According to DFT (PBEsol), Hf$_2$N (dihafnium nitride) (space group No. 164) has a cell volume V (Z = 1) of 45.63 Å³.
At the HSE06 hybrid DFT level, CsAgPo (space group No. 129) shows a unit-cell volume (6 atoms) of 233.0 Å³.